According to PET-OMat-S (machine-learned potential), B2Mn (Pmmn) has a cell volume of 46.20 Å³, a number of atoms in the cell of 6 and a volume per atom of 7.700 Å³.
At the PET-OMat-S (machine-learned potential) level, GaIn2Sb3 (P3m1) shows a cell volume of 206.5 Å³, a number of formula units Z of 1 and a volume per atom of 34.42 Å³.
According to DFT (r2SCAN), As2In8P3Sb3 (Pm) has a unit cell volume of 477.5 Å³ and a number of formula units Z of 1.
According to DFT (r2SCAN), BO8PPb4 (P2_1/c) has a volume of the conventional unit cell of 859.0 Å³ and a number of formula units Z of 4.
According to PET-MAD-S 1.6 (machine-learned potential), C2GeLi3 (Imm2) has a cell volume V of 367.2 Å³ and a number of formula units Z of 4.
According to hybrid DFT (HSE06), TaVMoRh (F-43m) has a unit cell volume (Z = 4) of 238.5 Å³ and a volume per atom of 14.91 Å³.
At the SevenNet-l3i5 (machine-learned potential) level, ScGa3N4 (Pm-3m) shows a volume of the unit cell (8 atoms) of 83.01 Å³ and a volume per atom of 10.38 Å³.
At the DFT (r2SCAN) level, AlGeMn4Sn (C2/m) shows a cell volume V (Z = 4) of 460.9 Å³.
According to BEEF-vdW, Fe2MnPb3 (Cmmm) has a unit cell volume (Z = 2) of 257.8 Å³.
At the DFT (PBEsol) level, Sr4La12Ni16Sn29Sb3 (Cmm2) shows a unit cell volume (128 atoms) of 2953 Å³.
According to r2SCAN+rVV10, Cs3LaCe2Te6 (C2/m) has a cell volume of 1016 Å³, a number of atoms in the cell of 24 and a volume per atom of 42.35 Å³.
At the r2SCAN+rVV10 level, MoNbS4 (C2/m) shows a cell volume V of 451.9 Å³ and a number of formula units Z of 4.
At the DFT (r2SCAN) level, ScPt3Zn2 (P-3m1) shows a conventional cell volume (12 atoms) of 183.5 Å³.
According to DFT (PBEsol), AgNb4Ru5 (C2/m) has a unit cell volume of 308.7 Å³, a number of atoms in the cell of 20 and a volume per atom of 15.43 Å³.
At the DFT (PBEsol) level, NiO (R-3m) shows a cell volume (hexagonal axes, Z = 3) of 52.56 Å³.
According to PET-OMAD-S (machine-learned potential), As2Hg4Sr (R-3m) has a volume of the conventional unit cell (hexagonal axes, 21 atoms) of 506.8 Å³ and a volume per atom of 24.13 Å³.